Compound  Space group  System  Theory  Result
W2OsB2  Pnnm  (031) surface  r2SCAN  work function 4.94 eV
tetragonal CaGaAlSe4  P4/nbm  for T = 600 K  r²SCAN+rVV10  κ_lat (a axis) 0.91 W/m·K; lattice thermal conductivity κl in the b direction 0.91 W/m·K; phonon thermal conductivity parallel to c 1.9 W/m·K
monoclinic Tl2CoF4  C2/m  -  r²SCAN+U  maximum integrated spin magnetization within an atomic sphere 2.62 μB
CrGa4  Pnnm  double counting: following, bands: pbesol, kelvin: 600  PBEsol+DMFT at 600 K  percentage of magnetic-ion-derived states at the poorer edge of the DMFT gap Eg, reported as 0 if Eg is zero or set by a wide band 0.00 %
orthorhombic LaZnInSe3  Pnma  -  r²SCAN+rVV10  ⟨q_Bader⟩(La) 1.85 e; ⟨q_Bader⟩(Zn) 0.75 e; ⟨q_Bader⟩(In) 0.65 e; ⟨q_Bader⟩(Se) -1.08 e
CdTiO3  Pmc21  In substituting for Ti, 1 in 8  r2SCAN  lattice parameter along the a axis 7.748 angstrom; lattice parameter b 5.333 angstrom; c-axis length 5.469 angstrom; average nearest-neighbor distance at the 6-coordinate dopant site 2.129 angstrom; volumetric strain based on volume per atom 2.518 %
rhombohedral La4Ga3  R-3m  -  r2SCAN  ρ × λ (worst axis) 21.8 ×10⁻¹⁶ Ω m²
InO(OH)  Pmn21  -  derived from AMSET without the carriers' screening of phonons (r²SCAN's bands fitted to HSE06's, with spin-orbit coupling), and from the phonons' Boltzmann equation (r²SCAN)  peak p-type ZT at 600 K with the lattice thermal conductivity scaled from 300 K 0.0301
tetragonal LaAg2As2  I4/mmm  -  r2SCAN  Bader volume averaged over La sites 22.8 Å3; Bader volume averaged over Ag sites 19.1 Å3; Bader volume averaged over As sites 23.6 Å3
hexagonal ScFe3B2  P6/mmm  -  PBEsol  ρ_calc 6.317 g/cm^3; average nearest-neighbor distance 2.179 angstrom; lattice parameter along the a axis 4.883 angstrom; c-axis length 2.980 angstrom; average Fe-site bond length (4 nearest neighbors) 2.051 angstrom
AgMg(110) bonded to FeSi-structured CoSi(001)  -  -  r²SCAN+rVV10  work of separation 2.36 J/m^2; interfacial work of adhesion (bounded above by 2γ of the metal) 2.18 J/m^2; contact angle (CA) 0 degrees; interface distance d_int 2.11 angstrom
orthorhombic Cu2Zn3  Fdd2  -  r2SCAN  volume-specific absorption cross-section σ_abs/V of a small sphere in H₂O (400–700 nm) 10 μm²/μm³; volume-specific absorption cross-section σ_abs/V of a small sphere in H₂O (700–1350 nm) 3.4 μm²/μm³
monoclinic LiAc2TcO6  P2_1/c  -  r2SCAN  electron effective mass 6.20 m₀
TiMnIrRu  P42/mmc  -  PBEsol  total magnetic moment per atom 0.96 μ_B/atom
rhombohedral ordered PbGeS0.5Te1.5  R3m  -  PET-OMat-S (machine-learned potential)  lowest optical phonon frequency at Γ (imaginary shown as negative) 28.89 cm⁻¹
tetragonal CdH2I2  I4/mcm  -  r²SCAN+rVV10  calculated spin-orbit-corrected direct band-gap energy 3.08 eV